Formula & Space group & System & Functional & μ_n at 300 K from AMSET [cm2/V·s] & AMSET thermopower at n = 10¹⁹ cm⁻³ and T = 300 K [uV/K] \\
\hline
tetragonal Cs4SnTe4 & I-42m, tetragonal & temperature: 300, carriers: electrons, doping: 19 & AMSET in r²SCAN with spin-orbit coupling & 0.0 & -496 \\